[r2SCAN+U] W12CuY11O48 in P1, No. 1: E_f = -2.80 eV per atom
[r²SCAN] ordered ZrAs0.5P0.5 in R3m, No. 160: C11 = 218 GPa, C12 = 76.8 GPa, C13 = 95.2 GPa, C33 = 240 GPa, C44 = 107 GPa, C14 = -17.7 GPa
[r2SCAN+U shifted to the HSE06 gap] CrInTeO6 in P-31c, No. 163: refractive index extrapolated to infinite wavelength = 2.01, ε_inf = 4.05, real refractive index (589 nm) = 2.06, long-wavelength birefringence = 0.112, 589 nm birefringence = 0.122, Vd = 31
[LDA] NbWS2Te2 in Cm, sheet, 1 layer (remark: doubtful): work function = 5.15 eV
[r²SCAN] InRhZr in Pnma, No. 62: In 5p orbital occupancy per atom = 2.3, occupied In 5p band center relative to the Fermi level = -3.07 eV
[r²SCAN] BiPdO3 in P21/m: conduction-band effective mass = 2.50 mₑ
[r2SCAN+rVV10] a-Ge43Se57 (remark: a learned potential made the glass; this method failed its lab check; its conductivities tend to be low): κAF at 100 K = 0.163 W/m-K, κAF at 150 K = 0.175 W/m-K, κAF at 200 K = 0.180 W/m-K, κAF at 250 K = 0.183 W/m-K, κAF at 400 K = 0.186 W/m-K, κAF at 500 K = 0.187 W/m-K
[r2SCAN+U+rVV10 shifted to the HSE06 gap] VCs2Br4 in I4/mmm, No. 139: refractive index extrapolated to infinite wavelength = 1.76, ε_inf = 3.11, real refractive index (589 nm) = 1.79, long-wavelength birefringence = 0.004, 589 nm birefringence = 0.003, Vd = 35